Computed values

r²SCAN+U predicts that O'3-sodium nickel dioxide (C2/m, #12) (at 300 K) has a median speed (heat carriers along the worst direction) of 2.4 km/s and a median lifetime (heat carriers along the worst direction) of 8.5 ps.

r²SCAN gives cubic CoCrSiV (F-43m, #216) a plasma frequency of 0.27 eV and a rms Fermi velocity of 1.47 ×10⁵ m/s.

r²SCAN predicts that rhombohedral BaP2Zr (R-3m, #166) has a lowest optical phonon at the zone centre (negative if imaginary) of 95.85 cm⁻¹.

r²SCAN predicts that orthorhombic Ni3Sc3Zn8 (Immm, #71) has an absorption of a small sphere in water (400 to 700 nm) of 21 μm²/μm³ and an absorption of a small sphere in water (700 to 1350 nm) of 4.1 μm²/μm³.

r²SCAN gives orthorhombic CaFeO3 (calcium ferrate(IV)) (Imma, #74) a mean spins with what they induce (Fe) of 3.91 μB.

r²SCAN gives monoclinic Ca2CuO6Ru (P2_1/c, #14) (at 300 K) a median free path (heat carriers) of 24 nm, a median speed (heat carriers) of 3.5 km/s and a median lifetime (heat carriers) of 5.5 ps.

r²SCAN predicts that orthorhombic CoMg2RhSb2 (Ibam, #72) (remark: metallic, and in good metals electrons carry most of the heat) has a bulk over shear modulus of 2.06, a longitudinal sound speed of 4.58 km/s, a transverse sound speed of 2.48 km/s, a mean sound speed of 2.77 km/s, a Debye temperature of 310 K and a minimum lattice thermal conductivity of 0.75 W/(m K).

r²SCAN gives tetragonal Ag3Ba2In4Mg (P-4m2, #115) an interband ε2 (0.5 eV) of 55, an interband ε2 (0.75 eV) of 34, an interband ε2 (1 eV) of 27, an interband ε2 (1.25 eV) of 24, an interband ε2 (1.5 eV) of 19 and an interband ε2 (2 eV) of 8.9.

r²SCAN gives YNi4Ge (Cmmm) a unscreened plasma energy of free electrons of 4.36 eV, a least unscreened plasma energy over polarisations of 3.82 eV, a lowest plasmon of 16.26 eV, a plasmonic quality −ε1/ε2 at 633 nm of 0.48, a sunlight absorbed by an opaque piece of 34 % and a daylight through a 10 nm film of 29 %.

PET-MAD-S 1.6 (machine-learned potential) gives monoclinic Na2S4SnTh (P2/m, #10) (remark: without LO-TO splitting) a highest zone-center phonon of 298 cm-1.

r²SCAN gives monoclinic GeN3P (P2_1, #4) (remark: signs depend on the cell's orientation) an ions' part of the Pockels coefficient (r22) of 0.71 pm/V, an ions' part of the Pockels coefficient (r43) of -0.19 pm/V, an ions' part of the Pockels coefficient (r12) of -0.82 pm/V, an ions' part of the Pockels coefficient (r32) of 0.06 pm/V, an ions' part of the Pockels coefficient (r63) of 0.24 pm/V and an ions' part of the Pockels coefficient (r61) of -0.12 pm/V.

r²SCAN+rVV10 gives triclinic Ga2STe3Zn (P1, #1) (at 300 K) a lattice thermal conductivity within one 100 nm grain (a) of 3.3 W/(m K), a lattice thermal conductivity within one 100 nm grain (b) of 3.2 W/(m K) and a lattice thermal conductivity within one 100 nm grain (c) of 3.7 W/(m K).